Calculated properties

GGA-PBEsol gives Co3PtGeSi3 (R3) an average DOS within approximately ±0.2 eV of the Fermi level of 0.456 states/eV per atom, an arithmetic mean of the Voigt and Reuss shear moduli of 78.65 GPa, a VRH-averaged elastic modulus E of 210.5 GPa, a C11 of 321.6 GPa, a C12 of 161.6 GPa and a C13 of 159.6 GPa.

r2SCAN with HSE06 band edges predicts that neodymium substituting for barium in Ba2Ge (Pnma, no. 62) (Wyckoff 4c, x = 0.15, y = 0.25, z = 0.58, in the chemical potential limit that most favors the defect) (remark: further charges may be stable) has a ΔHf (EF = E_VBM + Eg/2) of -0.10 eV.

r²SCAN gives Ir5Co (Amm2, no. 38) a relative change in magnetic moment per unit volumetric strain, (dM/M)/(dV/V) of 1.24 and a K of 340 GPa.

r2SCAN+rVV10 gives C10H17N3PbS2 (P-1, no. 2) a number of 2p electrons per nitrogen atom in filled states of 3.8, a band center ε_2p − E_VBM of occupied N states of -6.18 eV, a number of 1s electrons per hydrogen atom in filled states of 0.6, a band center ε_1s − E_VBM of occupied H states of -6.95 eV, a number of 6s electrons per lead atom in filled states of 1.9 and a band center ε_6s − E_VBM of occupied Pb states of -6.91 eV.

r²SCAN predicts that CuTbS2 (P21/c, no. 14) (at a temperature of 300 K) has a wavenumber below which modes carry 50% of the heat in a polycrystal with 100 nm grains of 46 cm-1 and a wavenumber below which modes carry 90% of the heat in a polycrystal with 100 nm grains of 126 cm-1.

r²SCAN predicts that ZnAuNi (P21/m, no. 11) has an imaginary part of the dielectric constant due to interband transitions at 0.5 eV of 43, an imaginary part of the dielectric constant due to interband transitions at 0.75 eV of 41, an imaginary part of the dielectric constant due to interband transitions at 1 eV of 36, an imaginary part of the dielectric constant due to interband transitions at 1.25 eV of 26, an imaginary part of the dielectric constant due to interband transitions at 1.5 eV of 20 and an imaginary part of the dielectric constant due to interband transitions at 2 eV of 22.

r²SCAN predicts that VTaO4 (I41md, no. 109) has a net magnetization of 0.35 T and a min(E_non-FM) − EFM of 9 meV per magnetic atom.

r2SCAN with spin–orbit coupling predicts that Co8Nb3Zr (P3m1, no. 156) has a spin magnetization of 0.89 T.

r2SCAN+U gives CaNiTiP3O12 (R3c, no. 161) a number of 3d electrons per nickel atom in filled states of 8.0, an occupied Ni 3d band centre relative to EF of -2.99 eV, a number of 3d electrons per titanium atom in filled states of 1.9, an occupied Ti 3d band centre relative to EF of -4.48 eV, a number of 3p electrons per phosphorus atom in filled states of 1.0 and an occupied P 3p band centre relative to EF of -5.46 eV.

r2SCAN+U gives magnesioferrite (magnesium ferrite) (at a temperature of 600 K) a cubic anharmonic force as a percentage of the harmonic force at classical thermal displacements of 23, a four-phonon share of heat-carrying phonon scattering in per cent of 10 and a Wigner coherence term as a percentage of total κL of 9.

r²SCAN predicts that Ir3MnZr2Si4 (P-4m2, no. 115) has an average net Bader charge per Zr atom of 1.75 e, an average net Bader charge per Mn atom of 0.49 e, an average net Bader charge per Ir atom of -2.50 e and an average net Bader charge per Si atom of 0.88 e.

r2SCAN+rVV10 gives ZrRb2Br4Cl2 (I4/mmm, no. 139) a valence-band separation Ev1 − Ev2 of 0.21 eV.

r²SCAN gives Al2CaSiO6 (C2, no. 5) an electron effective mass along a direction 10° from [100] of 0.42 m_e, an electron effective mass along b of 0.47 m_e and an electron effective mass at 10° from c* of 0.49 m_e.

r²SCAN predicts that fluorine substituting for oxygen in O0.6667Hf0.3333 glass (mean of the individual site values) (remark: the same calculation in HSE06 failed its lab check; a learned potential made the glass) has an ε(+/0) − Ev of 4.06 eV, an acceptor ionization energy (0/−) of 3.95 eV and an ε(+/−) − Ev of 4.01 eV.

r²SCAN predicts that Ru2ScSiC (Cmcm, no. 63) has a plasma frequency ωp of 3.32 eV, a square root of the mean-square Fermi velocity of 3.40 ×10⁵ m/s, a figure of merit ρ0λ of 16.3 ×10⁻¹⁶ Ω m², a smallest principal plasma frequency of 3.07 eV, a largest intraband plasma frequency of 3.58 eV and a ρλ along the most favorable axis of 14.0 ×10⁻¹⁶ Ω m².

r²SCAN predicts that IrNi2Mo (I-4m2, no. 119) has an imaginary part of the dielectric constant due to interband transitions at 3 eV of 35 and an imaginary part of the dielectric constant due to interband transitions at 5 eV of 7.9.

WC predicts that Al3P2As (P3m1) (+0.75% uniaxial strain along [1-100]) has a mean atomic volume of 21.4 A^3/atom.

PET-OMAD-S+D3(BJ) (machine-learned potential) gives Au3Rb2CsP2 (R-3m, no. 166) a lowest Γ-point phonon frequency excluding acoustic modes (imaginary reported as negative) of 52.04 cm-1.

r2SCAN+rVV10 predicts that the InSiSe3 (0001) surface (P-31m, no. 162) (terminated by 3 Se, with Si beneath, from the bulk band edges) has an E_vac − E_CBM of 4.83 eV.

r²SCAN predicts that Ti2ScN2 (R-3m, no. 166) has a bulk modulus of 191 GPa.

r²SCAN gives HfTiPd14 (P4/mmm) an electric field gradient Vzz at Hf of -2.92 ×10²¹ V/m², a η of the EFG at Hf of 0.00, a magnitude of the Hf quadrupole coupling constant of 238 MHz, a Hf NQR frequency ν_NQR (highest line) of 51.0 MHz, an electric field gradient Vzz at Ti of -1.39 ×10²¹ V/m² and a η of the EFG at Ti of 0.00.

r2SCAN+rVV10 with HSE06 band edges gives oxygen substituting for arsenic in ordered InAs0.75P0.25 (Pmm2, no. 25) (2g position, fractional coordinates 0, 0.25, 0.75, growth environment where the defect forms most readily) a ΔHf (EF = E_VBM + Eg/2) of 1.52 eV.

r2SCAN+rVV10 predicts that the BaBAsS4 (100) surface (Pnma, no. 62) (S-terminated, with BAs, 2 S and S beneath) has a calculated surface electronic gap of 2.10 eV.

r2SCAN shifted to the HSE06 gap gives NaCa2TcN4 (Pmn21) a static index of refraction (electronic only) of 2.32, a clamped-ion dielectric permittivity ε(∞) of 5.40, a refractive index at 589 nm of 2.49, a double refraction at long wavelengths of 0.077, an optical anisotropy Δn (589 nm) of 0.094 and an Abbe number of 9.7.